DFT results

formula & symmetry & system & method & remark & result \\
\hline
Tl$_2$TiCl$_2$F$_4$ & No. 12 & - & r2SCAN shifted to the HSE06 gap & - & refractive index at 589 nm (at 25° from c) 1.90; refractive index at 589 nm (along b) 1.95; refractive index at 589 nm (at 21° from a) 2.02 \\
Mn$_2$Co & No. 63 & - & DFT (r2SCAN) & - & net magnetic moment 0.00 μB per atom \\
Sc$_4$As$_3$Te & No. 166 & - & DFT (PBEsol) & - & volume 20.9 Å³ per atom \\
Y6SiTe5 & C2/m & - & r2SCAN+rVV10 & metallic, and in good metals electrons carry most of the heat & bulk over shear modulus 1.80; longitudinal sound speed 4.39 km/s; transverse sound speed 2.48 km/s; mean sound speed 2.75 km/s; Debye temperature 269 K; minimum lattice thermal conductivity 0.56 W/(m K) \\
PrBi$_2$O$_4$I & No. 123 & free holes & r2SCAN + spin-orbit coupling & - & highest power factor over relaxation time (300 K) 17 ×10¹⁰ W/(m K² s); highest power factor over relaxation time (600 K) 33 ×10¹⁰ W/(m K² s); highest power factor over relaxation time (900 K) 48 ×10¹⁰ W/(m K² s) \\
trigonal InGaAl4P6 & P3m1 & under biaxial strain of -3% in the (0001) plane & DFT (r2SCAN) & - & lowest optical phonon at the zone centre (negative if imaginary) 46.51 cm⁻¹; mean electronic relative permittivity 7.950; long-wavelength refractive index (mean over directions) 2.820; birefringence (extraordinary less ordinary index) 0.075 \\
Rb$_2$KCrF$_6$ & No. 87 & - & r2SCAN+U & - & nearest neighbours (Cr–F) 1.90 Å; nearest neighbours (K–F) 2.46 Å; nearest neighbours (Rb–F) 2.78 Å \\
yttrium oxyorthogermanate & No. 15 & - & DFT (r2SCAN) & - & rms displacement along one axis at 298 K (Y) 0.072 Å; rms displacement along one axis at 298 K (Ge) 0.067 Å; rms displacement along one axis at 298 K (O) 0.094 Å \\